Simulation summary

| compound | space group | system | functional | result | expt. |
|---|---|---|---|---|---|
| trigonal In<sub>3</sub>Sn<sub>2</sub> | P-3m1, No. 164 | - | MACE-MPA-0 (machine-learned potential) | frequency of the lowest Γ-point optical mode (negative values denote imaginary frequencies) 42.47 cm-1 | - |
| Sb4AlNAs4 | I-4 | +0.5% uniaxial strain along [110] | DFT-r2SCAN | frequency of the lowest Γ-point optical mode (negative values denote imaginary frequencies) 58.38 cm-1 | - |
| orthorhombic SnO | Pmn2<sub>1</sub>, No. 31 | +3.6% shear strain between [100] and [001] | rVV10 | frequency of the lowest Γ-point optical mode (negative values denote imaginary frequencies) 93.67 cm-1 | - |
| cubic Cu<sub>3</sub>AsS<sub>4</sub> | P-43m, No. 215 | +2.4% biaxial strain in the (001) plane, other dimensions held | DFT-r2SCAN | frequency of the lowest Γ-point optical mode (negative values denote imaginary frequencies) 80.50 cm-1 | - |
| tetragonal In<sub>4</sub>Ga<sub>3</sub>AlSb<sub>8</sub> | P-4m2, No. 115 | - | DFT-r2SCAN | frequency of the lowest Γ-point optical mode (negative values denote imaginary frequencies) 28.69 cm-1; isotropic average of the lattice thermal conductivity tensor at 300 K 12.99 W/(m K); phonon thermal conductivity κ<sub>ph</sub> in the plane normal to c at 300 K 14.48 W/(m K); lattice thermal conductivity κ<sub>L</sub> along c at 300 K 9.992 W/(m K); average lattice thermal conductivity of the isotopically pure crystal at 300 K 13.11 W/(m K) | - |
| rhombohedral HfNb<sub>4</sub>CN<sub>4</sub> | R3m, No. 160 | - | MACE-MPA-0 (machine-learned potential) | frequency of the lowest Γ-point optical mode (negative values denote imaginary frequencies) 20.79 cm-1 | - |
| tetragonal MgCdPt<sub>2</sub>In<sub>2</sub> | P-4m2, No. 115 | - | DFT-r2SCAN | frequency of the lowest Γ-point optical mode (negative values denote imaginary frequencies) 74.51 cm-1 | - |
| monoclinic RbSbO<sub>2</sub> | C2/c, No. 15 | - | DFT-r2SCAN | frequency of the lowest Γ-point optical mode (negative values denote imaginary frequencies) 58.96 cm-1; isotropic average of the lattice thermal conductivity tensor at 300 K 1.869 W/(m K); average lattice thermal conductivity of the isotopically pure crystal at 300 K 1.874 W/(m K) | - |
| tetragonal LaMoN<sub>2</sub> | P4/mmm, No. 123 | - | PET-OMat-S (machine-learned potential) | frequency of the lowest Γ-point optical mode (negative values denote imaginary frequencies) 153.2 cm-1 | - |
| FeCuS | P4/nmm | - | DFT-HSE06 | frequency of the lowest Γ-point optical mode (negative values denote imaginary frequencies) 64.46 cm-1 | - |
| tetragonal BaMg<sub>4</sub>Ga<sub>2</sub>Sn | P4/mmm, No. 123 | - | DFT-HSE06 | frequency of the lowest Γ-point optical mode (negative values denote imaginary frequencies) 81.14 cm-1 | - |
| monoclinic CaMg<sub>3</sub>O<sub>2</sub>S<sub>2</sub> | C2, No. 5 | - | DFT-r2SCAN | frequency of the lowest Γ-point optical mode (negative values denote imaginary frequencies) 138.7 cm-1; relative permittivity ε<sub>r</sub> (electronic contribution, averaged over directions) 3.908; zero-frequency electronic refractive index (directional average) 1.977 | - |
| monoclinic In<sub>4</sub>SeS<sub>3</sub> | Cm, No. 8 | +0.5% biaxial strain in the (100) plane | rVV10 | frequency of the lowest Γ-point optical mode (negative values denote imaginary frequencies) 42.73 cm-1 | - |
| monoclinic YCuSe<sub>2</sub> | P2/m, No. 10 | - | DFT-PBEsol | frequency of the lowest Γ-point optical mode (negative values denote imaginary frequencies) 73.53 cm-1 | - |
| rhombohedral P<sub>2</sub>Te<sub>2</sub>S | R-3m, No. 166 | - | vdW-DF2 | frequency of the lowest Γ-point optical mode (negative values denote imaginary frequencies) -128.3 cm-1 | - |
| tetragonal B<sub>3</sub>As<sub>2</sub>Sb | P-4m2, No. 115 | - | DFT-HSE06 | frequency of the lowest Γ-point optical mode (negative values denote imaginary frequencies) 97.19 cm-1 | - |
| orthorhombic BiGaTe<sub>3</sub> | Cmc2<sub>1</sub>, No. 36 | - | PET-OMat-S+D3(BJ) (machine-learned potential) | frequency of the lowest Γ-point optical mode (negative values denote imaginary frequencies) 14.95 cm-1 | - |
| monoclinic In<sub>2</sub>CuGa<sub>3</sub>O<sub>6</sub> | C2/m, No. 12 | -3% biaxial strain in the (001) plane | DFT-r2SCAN | frequency of the lowest Γ-point optical mode (negative values denote imaginary frequencies) 57.22 cm-1 | - |
| rhombohedral CaZrO<sub>3</sub> | R3c, No. 161 | - | PET-OMAD-S (machine-learned potential) | frequency of the lowest Γ-point optical mode (negative values denote imaginary frequencies) 173.4 cm-1; isotropic average of the lattice thermal conductivity tensor at 300 K 7.917 W/(m K); phonon thermal conductivity κ<sub>ph</sub> in the plane normal to c at 300 K 8.007 W/(m K); lattice thermal conductivity κ<sub>L</sub> along c at 300 K 7.736 W/(m K); average lattice thermal conductivity of the isotopically pure crystal at 300 K 7.979 W/(m K) | CaZrO3 (Pnma): thermal conductivity 4.6 W/(m K) (commercial dielectric ceramic grade) |
| tetragonal CoCuIn | I4mm, No. 107 | - | WC | frequency of the lowest Γ-point optical mode (negative values denote imaginary frequencies) 154.9 cm-1 | - |
| rhombohedral Ti<sub>2</sub>GaN | R-3m, No. 166 | at 20 GPa | DFT-r2SCAN | frequency of the lowest Γ-point optical mode (negative values denote imaginary frequencies) 160.5 cm-1 | - |
| orthorhombic Pb<sub>2</sub>CdS<sub>3</sub> | Immm, No. 71 | - | optB88-vdW | frequency of the lowest Γ-point optical mode (negative values denote imaginary frequencies) -43.05 cm-1 | - |
| tetragonal Ir<sub>2</sub>PtNiAl<sub>2</sub> | P4mm, No. 99 | - | DFT-r2SCAN | frequency of the lowest Γ-point optical mode (negative values denote imaginary frequencies) 85.25 cm-1 | - |
| tetragonal MgLa<sub>2</sub>N<sub>2</sub> | I4/mmm, No. 139 | - | DFT-PBEsol | frequency of the lowest Γ-point optical mode (negative values denote imaginary frequencies) 111.5 cm-1; phonon-limited basal-plane resistivity at 300 K 75.95 μΩ·cm; c-axis electron-phonon resistivity at 300 K 31.67 μΩ·cm; λ<sub>e</sub>-ph 0.589; average distance an electron travels between collisions at 300 K 4.459 nm | - |
| rhombohedral CdZn<sub>4</sub>SSe<sub>4</sub> | R3m, No. 160 | - | DFT-r2SCAN | frequency of the lowest Γ-point optical mode (negative values denote imaginary frequencies) 30.78 cm-1 | - |
| rhombohedral RbAu<sub>3</sub>Si | R3m, No. 160 | +1.5% biaxial strain in the (11-20) plane | PET-OMat-S (machine-learned potential) | frequency of the lowest Γ-point optical mode (negative values denote imaginary frequencies) 31.39 cm-1 | - |
| cubic Be<sub>4</sub>Se<sub>3</sub>O | P-43m, No. 215 | +2% uniaxial strain along [110] | DFT-PBEsol | frequency of the lowest Γ-point optical mode (negative values denote imaginary frequencies) 142.1 cm-1; relative permittivity ε<sub>r</sub> (electronic contribution, averaged over directions) 6.177; zero-frequency electronic refractive index (directional average) 2.485 | - |
| WV2C2 | R-3m | - | DFT-r2SCAN | frequency of the lowest Γ-point optical mode (negative values denote imaginary frequencies) 159.7 cm-1 | - |
| tetragonal Al<sub>2</sub>S<sub>2</sub>Se | I4<sub>1</sub>md, No. 109 | - | DFT-PBEsol | frequency of the lowest Γ-point optical mode (negative values denote imaginary frequencies) 58.43 cm-1; relative permittivity ε<sub>r</sub> (electronic contribution, averaged over directions) 4.910; isotropic average of the lattice thermal conductivity tensor at 300 K 3.631 W/(m K); phonon thermal conductivity κ<sub>ph</sub> in the plane normal to c at 300 K 3.604 W/(m K); lattice thermal conductivity κ<sub>L</sub> along c at 300 K 3.683 W/(m K); average lattice thermal conductivity of the isotopically pure crystal at 300 K 3.669 W/(m K) | - |
| monoclinic Ba<sub>3</sub>SrAu<sub>2</sub>O<sub>4</sub>I<sub>2</sub> | Cm, No. 8 | - | DFT-r2SCAN | frequency of the lowest Γ-point optical mode (negative values denote imaginary frequencies) 41.24 cm-1; relative permittivity ε<sub>r</sub> (electronic contribution, averaged over directions) 3.845; zero-frequency electronic refractive index (directional average) 1.961 | - |
| orthorhombic MgHg<sub>2</sub>Se<sub>2</sub>Te | Imm2, No. 44 | - | PET-OMat-S (machine-learned potential) | frequency of the lowest Γ-point optical mode (negative values denote imaginary frequencies) 21.85 cm-1; isotropic average of the lattice thermal conductivity tensor at 300 K 0.817 W/(m K); average lattice thermal conductivity of the isotopically pure crystal at 300 K 0.820 W/(m K) | - |
| tetragonal Ti<sub>3</sub>HfCN<sub>3</sub> | P4/mmm, No. 123 | - | DFT-HSE06 | frequency of the lowest Γ-point optical mode (negative values denote imaginary frequencies) 206.2 cm-1 | - |